ReTiMo2Te8 [Pmm2]
functional: DFT-PBEsol
density of states within about 0.4 eV of the Fermi energy: 0.575 states/eV per atom
largest local magnetic moment (spin contribution): 0.000 μB

Na2SrPuF8 [I-4m2]
functional: r²SCAN+U
formation energy: -3.73 eV per atom

(110) MgNb₂Rh₃ surface [P4/mmm], 8.3 Å thick film
functional: hybrid DFT (HSE06)
calculated energy gap: 0.00 eV

SeS [C2]
functional: r²SCAN+rVV10
CBM effective mass: 0.86 m₀

Ti₄N₃S [P6₃/mmc]
functional: DFT (r2SCAN)
remark: metallic, and in good metals electrons carry most of the heat
ratio of bulk modulus to shear modulus: 1.48
P-wave velocity V_P: 9.43 km/s
sound velocity v_T (shear mode): 5.62 km/s
average sound velocity: 6.22 km/s
Debye temp.: 841 K
κ_min: 2.4 W/mK

TlSr₂RuO₆ [C2/m]
functional: DFT (r2SCAN)
largest spin magnetic moment in an atom-centered sphere: 1.59 μB

Mg₈Pd₂In₃ [Cmmm]
functional: DFT (r2SCAN)
imaginary dielectric function ε_2 (interband only) at 0.5 eV: 92
imaginary dielectric function ε_2 (interband only) at 0.75 eV: 73
imaginary dielectric function ε_2 (interband only) at 1 eV: 51
imaginary dielectric function ε_2 (interband only) at 1.25 eV: 33
imaginary dielectric function ε_2 (interband only) at 1.5 eV: 23
imaginary dielectric function ε_2 (interband only) at 2 eV: 18

Fe₃Rh₂Pd [P4/mmm]
functional: r²SCAN with spin–orbit coupling
magneto-crystalline anisotropy energy density K_MCA: 0.49 MJ/m³
magnetocrystalline energy: 0.083 meV per magnetic atom
anisotropy field B_a: 0.70 T
magnetic hardness parameter κ: 0.45
theoretical maximum energy product: 586 kJ/m³
μ₀M_spin: 1.75 T

CH4CsN3 [Pnma]
functional: hybrid DFT (HSE06)
ε_inf: 2.95
refractive index (RI): 1.72
optical birefringence: 0.107
normal-incidence reflectivity from ε_∞: 0.070
α_el: 9.21 Å³ per formula unit

Cs₃PbCd₂F₉ [P3̄m1]
functional: DFT (r2SCAN)
CBM effective mass: 0.58 m₀

Y₅Pt₂Ag [I4/mcm]
functional: DFT (r2SCAN)
calculated band gap with SOC: 0.00 eV

BaCa₄Te₂Se₃ [Cm]
functional: DFT-PBEsol
formation energy: -1.86 eV per atom

CdPaPuO₆ [P4₂nm]
functional: DFT (r2SCAN)
density of states effective mass for electrons: 34 m₀
effective density of states for electrons at T = 300 K: 4.9e+21 cm^-3
energy offset of the next same-spin conduction band: 0.00 eV
hole effective mass m_p*: 7.5 m₀
hole DOS effective mass: 8.5 m₀
valence band effective density of states N_v at 300 K: 6.2e+20 cm^-3

Ag₂HgSnTe₄ [I4̄2m]
functional: hybrid DFT (HSE06)
remark: doubtful: it includes the strain energy of another functional's geometry
formation energy: -0.25 eV per atom

RhCu₂Ga₇ [P4/mnc]
functional: DFT (r2SCAN)
width of the photon-energy interval showing hyperbolic behaviour: 0.00 eV
CIE 1976 a,b chroma: 2
lightness L*: 85
a* (redness/greenness): -1
b*: -2
lowest principal plasma energy: 3.24 eV

K₄Mg₂PbSn [Amm2]
functional: r²SCAN shifted to the HSE06 gap with spin–orbit coupling
zero-frequency electronic refractive index: 3.71
ε_inf: 13.8
refractive index n (λ = 589 nm): 2.77
birefringence Δn at long wavelengths: 0.771
birefringence at 589 nm: 1.118
direct absorption edge (α = 1 μm⁻¹): 0.54 eV

CaMgCo₂F₈ [Cmmm]
functional: r²SCAN+U
Néel temperature T_N: 3.4 K
mean-field estimate of the ordering temperature: 14 K
paramagnetic Curie temperature θ_p: -8.7 K

ScF₃(100)/Cu₂HgGeS₄(001) junction
functional: r²SCAN+rVV10 with HSE06 band edges
valence band step from Cu₂HgGeS₄ to ScF₃: -6.45 eV
conduction band step from Cu₂HgGeS₄ to ScF₃: 1.26 eV

10H-SiC [P3m1], Vac(C), on the 1a site, fractional coordinates 0, 0, 0.48
functional: hybrid DFT (HSE06)
charge-state transition level (2−/1−) under the CBM: 0.05 eV

Bi₃MnS₆ [P2₁/m]
functional: DFT (r2SCAN)
remark: has imaginary modes
min. phonon freq. (imag. as negative): -103 1/cm

C₁₄N₂H₆SeO [P1]
functional: HSE06+D3(BJ)
calculated energy gap: 2.51 eV

Sc2FePt3Si4 [P-4m2]
functional: DFT (r2SCAN)
average QTAIM atomic volume of Sc: 11.2 Å³
average QTAIM atomic volume of Fe: 12.5 Å³
average QTAIM atomic volume of Pt: 25.0 Å³
average QTAIM atomic volume of Si: 12.0 Å³

GeSi₅ [C222], biaxially strained by +3% in the (001) plane, cell otherwise fixed
functional: GW (G₀W₀@HSE06)
calculated energy gap: 0.98 eV

CdZn2Se3 [Cc]
functional: r²SCAN with spin–orbit coupling
undoped Seebeck coefficient at 900 K: -573 μV K⁻¹

C₁₀H₁₀N₄O [P1̄]
functional: r²SCAN+rVV10
calculated energy gap: 3.06 eV

Sr₂CaS₃ [Immm], at a temperature of 300 K
functional: r²SCAN+rVV10
phonon thermal conductivity: 9.2 W/mK
κ_lat without phonon-isotope scattering: 9.3 W/mK
lattice thermal conductivity at a grain size of 100 nm: 5.2 W/mK
lattice thermal diffusivity α_L: 6.1 mm²/s
C_V per unit volume: 1.51 MJ/(m³ K)
mode-heat-capacity-weighted average anharmonic linewidth as a percentage of frequency: 1.1

MnCoNi₂Al₄ [P4/mmm]
functional: PBEsol+SOC
density of states within about 0.2 eV of the Fermi energy: 0.643 states/eV per atom

Cu3AsSe4 [I-42m], +1.5% shear strain between [110] and [001]
functional: DFT-PBEsol
softest optical mode frequency at q = 0 (negative if unstable): 61.56 1/cm

GaAl₂As₂Sb [P3m1]
functional: sX-LDA
calculated energy gap: 0.62 eV

La₅RhAu₂ [Pbam]
functional: DFT (r2SCAN)
resistivity–mean free path product along the worst axis: 32.9 ×10⁻¹⁶ Ω m²

Bi2GeSe4 [R3m], holes
functional: r²SCAN with spin–orbit coupling
remark: The undoped crystal's own electrons and holes change the coefficient by 10 μV/K or more up to 10¹⁹ per cm³ at 300 K, up to 10²⁰ at 600 K and up to 10²⁰ at 900 K, and the second set's often at heavier doping and lower temperature too. Those values, of which some even have their sign reversed, hang on the overlap, and on giving electrons and holes the same relaxation time. r2SCAN can close a real gap. HSE06 gives these bands a gap of 0.03 eV
S at carrier concentration 1e+18 cm⁻³ and T = 300 K: 46 μV K⁻¹
S at carrier concentration 1e+19 cm⁻³ and T = 300 K: 82 μV K⁻¹
S at carrier concentration 1e+20 cm⁻³ and T = 300 K: 97 μV K⁻¹
S at carrier concentration 1e+21 cm⁻³ and T = 300 K: 29 μV K⁻¹

Hf3ZrO [P-1]
functional: DFT (r2SCAN)
net spin moment: 0.00 μB per atom